## WNiCu2 (space group P4mm)
HSE06 results
Debye temperature from elastic wave velocities: 351.1 K

## K2CuIrH6 (space group P-3m1), +1% (0001) biaxial strain, out-of-plane dimension fixed
PBEsol+SOC results
lowest zone-center optical phonon frequency (negative if imaginary): -44.45 cm^-1

## CuSeO4 (space group P21/m)
r²SCAN results
46 component of the elastic stiffness tensor in Voigt notation: -12.8 GPa

## PdGa2 (space group Cmce)
r²SCAN results
Fermi-level density of states: 0.31 per eV per atom

## C10H10LiNO3 (space group C2)
r²SCAN+rVV10 and r²SCAN results
Fröhlich coupling constant α for holes: 3.34
polaron binding energy Ep (holes): 183 meV
average energy of the polar longitudinal-optic modes: 53 meV

## Sr4Pd2Au (space group Cm)
r²SCAN results
46 component of the elastic stiffness tensor in Voigt notation: 1.5 GPa

## corundum-type In2O3 (space group R-3c), Cr_{In} center
r²SCAN with HSE06 band edges results
zero-phonon line energy E_ZPL for capture of an electron by the defect with charge +2: 1.44 eV
Franck–Condon shift for electron capture at charge +2: 0.82 eV
mean phonon energy of the q → q − 1 electron-capture transition with q = +2: 73 meV
lower bound on the electron–phonon coupling strength (Huang–Rhys S) for electron capture at defect charge +2: 11.1
classical CC-diagram barrier to nonradiative electron trapping by a defect of charge +2: 0.12 eV
luminescence band maximum for radiative capture of an electron by the defect with charge +2: 0.62 eV

## RbCd2BO3Cl2 (space group R32)
vdW-DF3-opt1 results
cell volume per atom: 24.5 A^3/atom

## CuCoF4 (space group Cmmm), (111) surface, outermost layer 2 F, subsurface CuCo, from the bulk band edges
r²SCAN+U results
surface ionization potential (IP): 6.68 eV

## interfacial germanium impurity on silicon lattice sites, TiSi(111) on Si(001), 1.12×10¹⁴ atoms/cm²
HSE06 results
remark: an idealized interface; the same calculation in r2SCAN failed its lab check
impurity energy at the interface relative to the Si interior: -0.13 eV
E_seg (relative to bulk TiSi): -0.47 eV
solute partitioning energy from silicon into TiSi: 0.35 eV
change in electron barrier height upon doping: -0.02 eV

## TlGeP (space group P3m1)
LDA results
lowest zone-center optical phonon frequency (negative if imaginary): 32.15 cm^-1

## amorphous Ni59Fe17Co6P18
r²SCAN results
remark: a learned potential made the glass
density ρ: 7.989 g/cc
mean coordination number: 12.035
average bond length: 2.489 Å
E_form: -0.189 eV atom⁻¹

## ScHCl (space group R-3m), Lu_{Sc} center, 1 of 8 replaced
r²SCAN+D3(BJ) results
ΔE_sub: 0.03 eV

## SrCuInS3 (space group Cmcm)
r²SCAN results
computed bandgap energy: 0.84 eV

## HfTiSi2O8 (space group I-4m2)
r²SCAN results
average vibrational frequency of the hafnium atoms: 171 cm^-1
average vibrational frequency of the titanium atoms: 288 cm^-1
average vibrational frequency of the silicon atoms: 595 cm^-1
average vibrational frequency of the oxygen atoms: 510 cm^-1

## Mg3WO6 (space group R-3), electron transport
HSE06 with spin–orbit coupling results
Seebeck coefficient α for a doping density of 1e+18/cm³ at 300 K: -752 μV/K
Seebeck coefficient α for a doping density of 1e+19/cm³ at 300 K: -554 μV/K
Seebeck coefficient α for a doping density of 1e+20/cm³ at 300 K: -358 μV/K
Seebeck coefficient α for a doping density of 1e+21/cm³ at 300 K: -174 μV/K